With optB86b-vdW, we obtain for Cd(ClO4)2 (P-3m1) a total spin moment per formula unit of 0.00 μB.

Calculations on CsC8 (P6/mmm) with r²SCAN yield a total magnetic moment per formula unit of 0.00 μB.

Calculations on vanadium molybdenum platinum telluride (VMo2PtTe8) (P2/m) with DFT-LDA (remark: another spin order may be lower) yield a total spin moment of 1.43 μB/formula unit.

With r²SCAN, we obtain for scandium molybdenum nitride (Sc2MoN4) (Pnma) a magnetic moment of 0.00 μB/formula unit.

Calculations on MgBeSn2P4 (I-4) with HSE yield a magnetic moment of 0.00 μB per formula unit.

With r²SCAN, we obtain for cotunnite (PbCl2) (Pnma) a net magnetic moment of 0.00 μB/formula unit.

With r²SCAN, we obtain for palladium beryllium arsenide (PdBeAs) (F-43m) a total spin moment of 0.00 μB/formula unit.

Calculations on ScAl2BC (P63/mmc) with r²SCAN yield a total magnetic moment per formula unit of 0.00 μB.

With r2SCAN+rVV10, we obtain for Na5Fe4(AsO4)5(SeO4) (I-4c2) a magnetic moment per formula unit of 0.00 μB.

Calculations on berthierite (FeSb2S4) with PBE+U (remark: in its own antiferromagnetic order) yield a total magnetic moment of 0.00 μB/formula unit.

With r2SCAN+U, we obtain for Ca3FeAlSi3O12 (Ia-3) a total spin moment per formula unit of 0.00 μB.

Calculations on In(NO3)2F (P-1) with r2SCAN+rVV10 yield a total spin moment per formula unit of 0.00 μB.

With r²SCAN, we obtain for chalcopyrite CaGeN2 a magnetic moment per formula unit of 0.00 μB.

Calculations on GaAl35As18P18 (Pm) with r2SCANh yield a total magnetic moment of 0.00 μB per formula unit.

With r²SCAN, we obtain for Ti4Sb2N (Pbam) a magnetic moment per formula unit of 0.00 μB.

With r²SCAN, we obtain for barium tantalum oxide (Ba3TaO6) (C2/m) a total spin moment of 1.0 μB/formula unit.

With r²SCAN, we obtain for brannerite (UTi2O6) a net magnetic moment of 2.00 μB per formula unit.

With r²SCAN, we obtain for thallium gallium fluoride (TlGaF6) (R-3) a total spin moment per formula unit of 0.00 μB.

With GGA-PBE, we obtain for CoNb2O6 (P42/mnm) (remark: other calculations of this phase find no net moment) a net magnetic moment of 3.00 μB/formula unit.

With r²SCAN, we obtain for hafnium cobalt silicide (Hf3Co2Si3) (Cmcm) (remark: the magnetic order is undecided) a total spin moment of 1.30 μB/formula unit.

With optB88-vdW, we obtain for TiNb2Mn3 intermetallic (P4/mmm) a magnetic moment of 0.00 μB/formula unit.

Calculations on palladium zinc arsenide (Pd4Zn2As) (P4/mmm) with r²SCAN yield a total spin moment per formula unit of 0.00 μB.

With r²SCAN, we obtain for Hf4PdCu (P4/mmm) a net magnetic moment per f.u. of 0.00 μB.

With r²SCAN, we obtain for SrLa6In5 intermetallic (Immm) a net magnetic moment of 0.92 μB per formula unit.

With r²SCAN, we obtain for SnNb2O6 (C2/c) a net magnetic moment per f.u. of 0.00 μB.

With WC, we obtain for cadmium manganite (CdMn2O4) (Fddd) a magnetic moment of 0.00 μB/formula unit.

Calculations on antifluorite sodium monosulfide (Fm-3m) with r²SCAN yield a total magnetic moment of 0.00 μB/formula unit.

With r2SCAN+rVV10, we obtain for InTiTe2 (P-3m1) a total spin moment per formula unit of 0.8 μB.

With r²SCAN, we obtain for cupric molybdate (CuMoO4) (Cm) a magnetic moment per formula unit of 0.00 μB.

Calculations on manganese rhenium boride (MnReB8) (P2/m) with DFT-LDA (remark: another spin order may be lower) yield a total spin moment per formula unit of 0.52 μB.

With r2SCAN+U, we obtain for barium calcium cobalt fluoride (BaCaCo2F8) (P-1) a magnetic moment per formula unit of 0.00 μB.

With r²SCAN, we obtain for FeMn2Ni intermetallic (P4/mmm) (remark: not the ground state) a total spin moment of 9.72 μB/formula unit.